DFT results

Q: What does r²SCAN give for Na2ZrSiO5 in P21/c?
A: The energy above hull is 0.0 meV/atom, the cohesive energy is 5.93 eV/atom and the density is 3.61 g/cm³.
In experiments on Na2ZrSiO5 (phase not stated), the density is 3.605 g/cm³ (single crystal, temperature printed as 240°).

Q: What does r2SCAN+rVV10 give for a (401)-oriented monoclinic La4GeI5 surface in C2/m?
A: The surface energy is 0.32 J/m².

Task: estimate the r2SCAN+SOC result for trigonal Bi2In2Se5 in P-3m1 (remark: The undoped crystal's own electrons and holes change the coefficient by 10 μV/K or more up to 10²⁰ per cm³ at 300 K, up to 10²¹ at 600 K and up to 10²¹ at 900 K, and the second set's often at heavier doping and lower temperature too. Those values, of which some even have their sign reversed, hang on the overlap, and on giving electrons and holes the same relaxation time. r2SCAN can close a real gap. HSE06 gives these bands no gap).
Answer: undoped conductivity over relaxation time (a, 300 K) 64 ×10¹⁸ per Ω m s, undoped conductivity over relaxation time (a, 600 K) 69 ×10¹⁸ per Ω m s, undoped conductivity over relaxation time (a, 900 K) 76 ×10¹⁸ per Ω m s, undoped conductivity over relaxation time (c, 300 K) 20 ×10¹⁸ per Ω m s, undoped conductivity over relaxation time (c, 600 K) 28 ×10¹⁸ per Ω m s and undoped conductivity over relaxation time (c, 900 K) 36 ×10¹⁸ per Ω m s

Q: What does r²SCAN give for tetragonal ZrPd6Cu in P4/mmm?
A: The elastic constant (C11) is 275 GPa, the elastic constant (C12) is 102 GPa, the elastic constant (C13) is 160 GPa, the elastic constant (C33) is 218 GPa, the elastic constant (C44) is 91.8 GPa and the elastic constant (C66) is 22.0 GPa.